crystal; symmetry; functional; remark; magnetic moment [μB per formula unit]
ZnRbBr3; Cmc2_1, no. 36; r2SCAN+rVV10; -; 0.00
TiK2H6; Fm-3m, no. 225; r2SCAN; -; 0.00
Fe2CaO4; Cmcm, no. 63; r2SCAN; -; 0.00
Al5O3N3; Pmm2, no. 25; r2SCAN; -; 0.00
BaZnBe2O4; P-62c; r2SCAN; -; 0.00
MnSO4; Cmcm; PBE; in its own antiferromagnetic order; 0.00
potassium β-ferrite (Fe11KO17); -; r2SCAN+U; -; 0.00
Co3CsS4; Ima2, no. 46; r2SCAN; -; 0.00
ZrCrAs2; P-3m1, no. 164; HSE06; -; 0.00
wurtzite BeO; P6_3mc, no. 186; r2SCAN+rVV10; -; 0.00
ScAlO6H6; Pc, no. 7; r2SCAN+rVV10; -; 0.00
V2Mo2Cr; Cmcm; r2SCAN; -; 0.26
Sb8Te9; R-3m, no. 166; r2SCAN; -; 0.00
EuO3H3; P6_3/m, no. 176; r2SCAN; -; 6.00
AlCo; C2/m, no. 12; PBE; another spin order may be lower; 0.54
AlCrHf; Pm, no. 6; PBE; -; 0.00
SnCo2BaN2; Pmmn, no. 59; r2SCAN; -; 0.00
AlCuCa; P-6m2, no. 187; r2SCAN; -; 0.00
Ti6ON5; C2/m, no. 12; r2SCAN+rVV10; -; 0.00
Al3AgO5; P2_1/c, no. 14; r2SCAN; -; 0.00
LuMn6Ge6; P6/mmm; r2SCAN; -; 0.00
Rh4GeP; P4/mmm; r2SCAN; -; 0.00
NiCsO2; Cmce, no. 64; r2SCAN; -; 0.00
Sn2TiO4; P4_2/mbc, no. 135; HSE06; -; 0.00